DFT results

We ran r2SCAN+U on LiScVCl6 (P-31c, trigonal) and found that its Curie Weiss temperature is 0.17 K.